Calculated properties

Mg2ZnN2 (I4/mmm, no. 139), carbon-for-nitrogen substitution (C_N) | r²SCAN with HSE06 band edges | 0–0 transition energy for hole capture starting from charge state -1: 1.12 eV | E_rel (h⁺ capture at q = -1): 0.33 eV | average phonon energy for hole capture in charge state -1: 45 meV | Huang–Rhys factor (lower bound) for hole capture in the -1 charge state: 7.4 | classical barrier for nonradiative hole capture in charge state -1: 0.46 eV | PL peak position for radiative hole capture by the -1 charge state: 0.78 eV
wolframite-type scandium niobate (P2/c, no. 13), niobium antisite on the scandium site (Nb_Sc) | DD-RSH-CAM | 0–0 transition energy for hole capture starting from charge state +1: 4.24 eV | E_rel (h⁺ capture at q = +1): 0.97 eV | average phonon energy for hole capture in charge state +1: 90 meV | Huang–Rhys factor (lower bound) for hole capture in the +1 charge state: 10.8 | classical barrier for nonradiative hole capture in charge state +1: 2.73 eV | PL peak position for radiative hole capture by the +1 charge state: 3.26 eV
olivine-type magnesium thioaluminate, aluminum antisite on the sulfur site (Al_S), direct coordinates 0.07 0.25 0.77, Wyckoff symbol 4c | r²SCAN with HSE06 band edges (remark: further charges may be stable) | 0–0 transition energy for hole capture starting from charge state +1: 2.07 eV | E_rel (h⁺ capture at q = +1): 0.79 eV | average phonon energy for hole capture in charge state +1: 35 meV | Huang–Rhys factor (lower bound) for hole capture in the +1 charge state: 22.6 | classical barrier for nonradiative hole capture in charge state +1: 0.51 eV | PL peak position for radiative hole capture by the +1 charge state: 1.27 eV
Cd2BeO3 (Cmc21), Li on Be's site | r²SCAN with HSE06 band edges | E_ZPL (electron capture, initial charge 0): 1.44 eV | relaxation energy for electron capture in charge state 0: 0.81 eV | mean phonon energy ħω for electron capture at q = 0: 66 meV | lower bound to the Huang-Rhys S factor for electron capture at a centre in charge state 0: 12.3 | configuration-coordinate crossing-point barrier for electron capture by the 0 charge state: 0.12 eV | PL peak position for radiative electron capture by the 0 charge state: 0.63 eV
ordered Cd0.8Zn0.2S (R3m, no. 160), sulfur antisite on the zinc site (S_Zn) | r²SCAN with HSE06 band edges | E_ZPL (electron capture, initial charge +1): 1.55 eV | relaxation energy for electron capture in charge state +1: 0.45 eV | mean phonon energy ħω for electron capture at q = +1: 23 meV | configuration-coordinate crossing-point barrier for electron capture by the +1 charge state: 0.68 eV | PL peak position for radiative electron capture by the +1 charge state: 1.10 eV | emission bandwidth at 300 K for electron capture by a center of charge +1: 0.37 eV
BaLa2In2O7 (P42/mnm), In vacancy | r²SCAN with HSE06 band edges | E_ZPL (electron capture, initial charge 0): 2.76 eV | relaxation energy for electron capture in charge state 0: 3.15 eV
ThNF (thorium nitride fluoride) (R-3m, no. 166), vacant nitrogen site (Va_N) | r²SCAN with HSE06 band edges | 0–0 transition energy for hole capture starting from charge state +1: 1.79 eV | E_rel (h⁺ capture at q = +1): 0.56 eV | average phonon energy for hole capture in charge state +1: 50 meV | Huang–Rhys factor (lower bound) for hole capture in the +1 charge state: 11.3 | classical barrier for nonradiative hole capture in charge state +1: 0.67 eV | PL peak position for radiative hole capture by the +1 charge state: 1.23 eV
2H-tungsten telluride (P6_3/mmc, no. 194), tellurium antisite on the tungsten site (Te_W) | r²SCAN+rVV10 with HSE06 band edges | 0–0 transition energy for hole capture starting from charge state -1: 0.75 eV | E_rel (h⁺ capture at q = -1): 0.25 eV | average phonon energy for hole capture in charge state -1: 6 meV | Huang–Rhys factor (lower bound) for hole capture in the -1 charge state: 41.7 | classical barrier for nonradiative hole capture in charge state -1: 0.24 eV | PL peak position for radiative hole capture by the -1 charge state: 0.49 eV
NdGa3(BO3)4 (neodymium gallium borate) (R32, no. 155), interstitial oxygen (O_i) | r²SCAN with HSE06 band edges (remark: further charges may be stable) | E_ZPL (electron capture, initial charge -1): 3.41 eV | relaxation energy for electron capture in charge state -1: 1.31 eV | PL peak position for radiative electron capture by the -1 charge state: 2.10 eV | emission bandwidth at 300 K for electron capture by a center of charge -1: 0.93 eV
Ba2TiO4 (barium orthotitanate) (P2_1/c, no. 14), vacant oxygen site (Va_O), 4e Wyckoff site, (x, y, z) = (0.33, 0.24, 0.81) | hybrid DFT (HSE06) | 0–0 transition energy for hole capture starting from charge state +1: 3.45 eV | E_rel (h⁺ capture at q = +1): 1.90 eV | average phonon energy for hole capture in charge state +1: 32 meV | Huang–Rhys factor (lower bound) for hole capture in the +1 charge state: 59.1 | classical barrier for nonradiative hole capture in charge state +1: 0.31 eV | PL peak position for radiative hole capture by the +1 charge state: 1.54 eV
ZnWO3F2 (Cmcm, no. 63), hydrogen in an interstitial position (H_i) | r²SCAN with HSE06 band edges | 0–0 transition energy for hole capture starting from charge state 0: 4.08 eV | E_rel (h⁺ capture at q = 0): 0.93 eV | average phonon energy for hole capture in charge state 0: 95 meV | Huang–Rhys factor (lower bound) for hole capture in the 0 charge state: 9.8 | classical barrier for nonradiative hole capture in charge state 0: 2.67 eV | PL peak position for radiative hole capture by the 0 charge state: 3.15 eV
Lu2WO6 (P212121), interstitial Lu | r²SCAN with HSE06 band edges (remark: further charges may be stable) | 0–0 transition energy for hole capture starting from charge state +2: 3.69 eV | E_rel (h⁺ capture at q = +2): 0.75 eV | average phonon energy for hole capture in charge state +2: 77 meV | PL peak position for radiative hole capture by the +2 charge state: 2.93 eV
GaNbO4 (gallium niobate) (C2/m, no. 12), gadolinium-for-niobium substitution (Gd_Nb) | r²SCAN with HSE06 band edges | E_ZPL (electron capture, initial charge -1): 2.50 eV | relaxation energy for electron capture in charge state -1: 1.07 eV | mean phonon energy ħω for electron capture at q = -1: 56 meV | lower bound to the Huang-Rhys S factor for electron capture at a centre in charge state -1: 19.3 | configuration-coordinate crossing-point barrier for electron capture by the -1 charge state: 0.48 eV | PL peak position for radiative electron capture by the -1 charge state: 1.43 eV
ordered Mg0.25Cd0.75Te (Amm2, no. 38), tellurium antisite on the cadmium site (Te_Cd), crystallographic site 2a located at 0, 0, 0.5 | r²SCAN+rVV10 with HSE06 band edges | E_ZPL (electron capture, initial charge +1): 1.36 eV | relaxation energy for electron capture in charge state +1: 0.48 eV | mean phonon energy ħω for electron capture at q = +1: 15 meV | lower bound to the Huang-Rhys S factor for electron capture at a centre in charge state +1: 32.5 | configuration-coordinate crossing-point barrier for electron capture by the +1 charge state: 0.41 eV | PL peak position for radiative electron capture by the +1 charge state: 0.88 eV
Sr5P8 (C2/m, no. 12), carbon-for-phosphorus substitution (C_P), 4i site at (0.29, 0, 0.74) | r²SCAN+rVV10 with HSE06 band edges | E_ZPL (electron capture, initial charge 0): 1.26 eV | relaxation energy for electron capture in charge state 0: 0.48 eV | mean phonon energy ħω for electron capture at q = 0: 34 meV | lower bound to the Huang-Rhys S factor for electron capture at a centre in charge state 0: 13.9 | configuration-coordinate crossing-point barrier for electron capture by the 0 charge state: 0.32 eV | PL peak position for radiative electron capture by the 0 charge state: 0.78 eV
potassium gold antimonide (K3Au3Sb2) (R-3m, no. 166), Tb at the Au position | r²SCAN+rVV10 with HSE06 band edges | E_ZPL (electron capture, initial charge +2): 0.86 eV | relaxation energy for electron capture in charge state +2: 0.13 eV | PL peak position for radiative electron capture by the +2 charge state: 0.73 eV | emission bandwidth at 300 K for electron capture by a center of charge +2: 0.19 eV